First-principles data

tetragonal TiAl(110)/chalcopyrite-type CuPN2(101) contact
functional: r2SCAN+rVV10 with HSE06 band edges
remark: this method failed a lab check: a barrier's change between two metals on one substrate
electron barrier height: 1.66 eV
hole barrier height: 1.62 eV

fcc Al(111)/trigonal La2O2Se(0001) contact, fit 3
functional: r2SCAN+rVV10 with HSE06 band edges
remark: this method failed a lab check: a barrier's change between two metals on one substrate
electron barrier height: 0.742 eV
hole barrier height: 2.52 eV

P-6m2 NbN(10-10) on Pnma YAlO3(100)
functional: r2SCAN+rVV10 with HSE06 band edges
remark: this method failed a lab check: a barrier's change between two metals on one substrate
electron barrier height: 4.07 eV
hole barrier height: 3.28 eV

ScH2/AlN(0001) stack
functional: r2SCAN with HSE06 band edges
remark: this method failed its lab check
electron barrier height: 1.29 eV
hole barrier height: 4.32 eV

Fm-3m TiN(100) on P-421m BaSe3(100)
functional: r2SCAN+rVV10 with HSE06 band edges
remark: this method failed a lab check: a barrier's change between two metals on one substrate
electron barrier height: 0.147 eV
hole barrier height: 1.71 eV

oxygen at an interfacial interstitial position in the PtSi(110)/Si0.5Ge0.5(111) contact, 1.25×10¹⁴ per cm²
functional: r2SCAN
remark: another sort of site lies lower; the Fermi level reaches a band edge; an idealized interface; this method failed its lab check
Schottky barrier height for electrons, φBn: 0.65 eV
hole Schottky barrier height: -0.06 eV

ScGa/diamond(001) stack
functional: r2SCAN with HSE06 band edges
remark: this method failed its lab check
electron barrier height: 3.96 eV
hole barrier height: 1.34 eV

cubic Fe4N(110)/cubic CdTe(110) contact
functional: r2SCAN+rVV10 with HSE06 band edges
remark: this method failed a lab check: a barrier's change between two metals on one substrate
electron barrier height: 0.16 eV
hole barrier height: 1.13 eV